Calculated properties

Calculations on Mn2K3O8 (space group C2/m) with r²SCAN+U yield a mean atoms-in-molecules (AIM) basin volume for K of 18.4 Å3, a mean atoms-in-molecules (AIM) basin volume for Mn of 7.1 Å3 and a mean atoms-in-molecules (AIM) basin volume for O of 16.3 Å3.

Experimentally, BaS2 (YbS2 type, C2/c) has a density of 3.84 g/cm³ (single crystal, X-ray density, X-ray diffraction). Calculations on BaS2 (space group I4/mcm) with r²SCAN+rVV10 yield a shear modulus G of 22.0 GPa, an E of 57.3 GPa, a Poisson's ratio σ of 0.30, a mass density of 4.09 g/cc, a bulk modulus of 48.7 GPa and a universal anisotropy of 0.99.

Calculations on Ni3Sn-type Rh3Mo with r2SCAN meta-GGA yield a ρ_a(300 K) of 20 micro-ohm cm and a ρ_c(300 K) of 19 micro-ohm cm.

With r2SCAN meta-GGA, we obtain for Ga2Pd3NiLa2 (space group P3m1) a shear modulus G of 31.5 GPa, an E of 84.7 GPa, a Poisson's ratio σ of 0.34, a mass density of 8.22 g/cc, a bulk modulus of 87.9 GPa and a universal anisotropy of 0.35.